Compound, Symmetry, Case, Method, Remark, Result
BaCuN, "P42/mmc, No. 131", "Vac(Cu) (q = 0) center, 24-atom supercell, referenced to the pure elements", N12, -, energy of formation 0.93 eV
Cl6Li2MnSr, "R3, No. 146", -, r2SCAN+U, -, principal EFG component V_zz at the Sr site 2.02 ×10²¹ V/m²; (V_xx − V_yy)/V_zz at the Sr site 0.00; size of the Sr NMR quadrupolar coupling C_Q 14.9 MHz; highest Sr NQR frequency 2.48 MHz; principal EFG component V_zz at the Mn site 0.21 ×10²¹ V/m²; (V_xx − V_yy)/V_zz at the Mn site 0.00
MoNi, "Pmma, No. 51", -, MACE-MPA-0 (machine-learned potential), without LO-TO splitting, highest optical phonon frequency at Γ 201 cm^-1
In2NiY, "Cmcm, No. 63", "Vac(Y) (q = 0) center, at the Y-rich extreme", r2SCAN, -, formation energy before geometry optimization 3.16 eV; change in total magnetic moment 0.0 μ_B
ScZr2Mn9, C2, -, r2SCAN, -, Sc 3d projected DOS at the Fermi level (states/eV per Sc atom) 0.45; Zr 4d projected DOS at the Fermi level (states/eV per Zr atom) 0.95; Mn 3d projected DOS at the Fermi level (states/eV per Mn atom) 0.44
MgP4Te, "Pc, No. 7", -, r2SCAN+rVV10, -, density 3.03 g/cc; signed distance to the hull of all other phases (positive above) 38 meV/atom; atomisation energy per atom 3.39 eV per atom
In3Ir2La3, "P-62m, No. 189", -, r2SCAN, -, principal EFG component V_zz at the La site -7.81 ×10²¹ V/m²; (V_xx − V_yy)/V_zz at the La site 0.70; size of the La NMR quadrupolar coupling C_Q 38.9 MHz; highest La NQR frequency 7.89 MHz; principal EFG component V_zz at the In site -7.37 ×10²¹ V/m²; (V_xx − V_yy)/V_zz at the In site 0.44
AsCuGa2Se2, "I-4m2, No. 119", temperature: 300 K, r2SCAN, -, lattice thermal conductivity κ_L 9.6 W/(m K); phonon thermal conductivity of the isotopically pure crystal 9.7 W/(m K); lattice thermal conductivity including grain-boundary scattering (100 nm grains) 4.4 W/(m K); thermal diffusivity of the lattice 5.4 mm²/s; isochoric volumetric heat capacity 1.76 MJ/(m³ K); heat-capacity-weighted phonon–phonon linewidth in per cent of frequency 1.5
R-3m Sb(0001) on I-42m Cu2CdGeTe4(110), -, -, r2SCAN+rVV10, -, closest atomic contact across the interface 2.54 Å; interfacial dipole -0.47 eV
La3Sn, Pm-3m, -, r2SCAN+rVV10, the magnetic order is undecided, maximum magnetic moment on an individual atom 0.13 μ_B; magnetization 0.06 T; abs((N_↑ − N_↓)/(N_↑ + N_↓)) at E_F 8 %; energy of the lowest non-ferromagnetic order relative to the ferromagnetic state 1 meV per magnetic atom
AuCa3Zn2, "P4/mmm, No. 123", -, r2SCAN, -, reflectance (λ = 450 nm) 46 %; reflectance (λ = 550 nm) 42 %; reflectance (λ = 633 nm) 70 %; reflectance (λ = 650 nm) 73 %
BCo2Fe, "Pnma, No. 62", -, PBEsol, -, lattice parameter a 5.198 Å; b 6.485 Å; unit-cell edge length c 4.348 Å; density 8.363 g/cc; average nearest-neighbor distance ⟨d_NN⟩ 2.035 Å; shortest Co–neighbor distance in the first coordination shell 2.017 Å
ordered La3AsSe0.5S1.5, "C2/m, No. 12", -, r2SCAN+rVV10, -, λ at the reflectance dip 670 nm; R at the reflectance dip 7 %
rhombohedral CaCN2 (01-12)/rhombohedral ZnPdF6 (01-12) interface, -, -, r2SCAN+rVV10 with HSE06 band edges, -, valence band offset (film relative to the substrate) 2.62 eV; conduction band offset (film relative to the substrate) 3.58 eV
Al4C6Zr3, "R-3m, No. 166", -, MS2, -, "near-Fermi-level density of states (DOS, window half-width ≈ 0.4 eV) 0.156 states/eV per atom"
YSn4, Imma, -, r2SCAN, -, density of states at the Fermi energy 0.41 per eV per atom
NiSe4Te, "C2/m, No. 12", -, HSE06, -, largest unsigned sphere-projected magnetic moment among nickel sites 0.97 μ_B; largest unsigned sphere-projected magnetic moment among selenium sites 0.13 μ_B
Mg2O3Zn, "Immm, No. 71", P = 8 GPa, rigid-ion Morse (force field), -, atomic volume 9.0 A^3/atom
BGeNi4, "C2/c, No. 15", -, r2SCAN, -, nickel 3d occupation number per atom 8.9; occupied Ni 3d band centre relative to E_F -2.20 eV; germanium 4s occupation number per atom 1.4; occupied Ge 4s band centre relative to E_F -10.05 eV; germanium 4p occupation number per atom 3.2; occupied Ge 4p band centre relative to E_F -4.71 eV
In2O5P, "P-1, No. 2", -, Boltzmann equation in r2SCAN+rVV10, -, "proportion of κ_L due to wave-like phonon tunnelling at 300 K (Boltzmann equation, r2SCAN) 6.31 %; r2SCAN Boltzmann-transport lattice thermal conductivity anisotropy (highest/lowest direction) at 300 K 1.65; r2SCAN BTE phonon thermal conductivity κ_ph in the direction of poorest heat conduction at 300 K 3.31 W/(m K); mean relative phonon linewidth at 300 K (BTE, r2SCAN) 1.98 %; directionally averaged lattice thermal conductivity κ_L at 300 K from the r2SCAN phonon BTE 4.29 W/(m K)"
Hg2ZnSe3, Cc, -, r2SCAN, -, "phonon mean free path at 50% cumulative lattice thermal conductivity at 300 K (BTE, r2SCAN) 20.9 nm; 4-phonon to total scattering rate ratio for heat-carrying modes (phonon BTE, r2SCAN, 300 K) 32.6 %"
BaF6Os, "R-3, No. 148", -, r2SCAN and HSE06, has imaginary modes, high-frequency relative permittivity 2.54; refraction index 1.60; birefringence magnitude 0.045; optical reflectivity at photon energies below E_g 0.053; electronic contribution to the polarizability 9.31 Å³ per formula unit; highest polar LO phonon frequency 616 cm^-1
Ni4Ir, I4/m, -, r2SCAN, -, maximum magnetic moment on an individual atom 0.82 μ_B; magnetization 0.78 T; abs((N_↑ − N_↓)/(N_↑ + N_↓)) at E_F 70 %; energy of the lowest non-ferromagnetic order relative to the ferromagnetic state 44 meV per magnetic atom
DyVB4, Pbam, -, r2SCAN, -, E_f -0.79 eV per atom
F6Rb2Th, "P-62m, No. 189", "Vac(F) center, 3g site at (0.67, 0, 0.5)", r2SCAN with HSE06 band edges, further charges may be stable, no. of unpaired electrons for defect charge +1 0.00; no. of unpaired electrons for defect charge 0 1; no. of unpaired electrons for defect charge -1 0.00
cubic PbF2 (111)/cubic SrF2 (111) interface, -, -, r2SCAN+rVV10 with HSE06 band edges, -, valence band offset (film relative to the substrate) 2.35 eV; conduction band offset (film relative to the substrate) -1.29 eV
Sb (0001) deposited on tetragonal zirconia-structured ZrO2 (101), -, -, r2SCAN+rVV10, -, metal–substrate distance 2.83 Å
In3AlAsSb3, C2, "neutral Al interstitial, 48-atom cell, from the pure elements", r2SCAN, doubtful, energy of formation 2.23 eV
ordered Mg0.5Cd2.5As2, "Ibca, No. 73", temperature: 300, r2SCAN+rVV10, -, "phonon thermal conductivity κ_ph in the direction where it is highest, from the Boltzmann equation with r2SCAN at 300 K 0.50 W/(m K); directionally averaged lattice thermal conductivity κ_l at 300 K for a monoisotopic composition (Peierls–Boltzmann equation, r2SCAN) 0.45 W/(m K); 4-phonon to total scattering rate ratio for heat-carrying modes (phonon BTE, r2SCAN, 300 K) 20.4 %; phonon mean free path at 50% cumulative lattice thermal conductivity at 300 K (BTE, r2SCAN) 25.6 nm; phononic thermal conductivity κ_ph parallel to the crystallographic a axis at 300 K from the BTE at the r2SCAN level 0.44 W/(m K); lattice thermal conductivity along the b axis at 300 K (BTE, r2SCAN) 0.50 W/(m K)"
CuMg30MnO32, "P4/mmm, No. 123", -, r2SCAN+U, -, energy above hull (E_hull) 21 meV/atom; density 3.77 g/cc
MgPb2S2Se2Sn, "Pm, No. 6", -, PET-MAD-S 1.6 (machine-learned potential), -, Hill shear modulus 25.61 GPa; modulus of elasticity (Hill average) 65.06 GPa; Poisson's ratio ν_H in the Hill approximation 0.270; polycrystalline longitudinal elastic wave velocity v_l 3.577 km/s; S-wave velocity of the polycrystalline material 2.008 km/s; Debye temperature (elastic) 226.1 K
AlErZn, "P63/mmc, No. 194", -, r2SCAN, -, bulk elastic modulus 79 GPa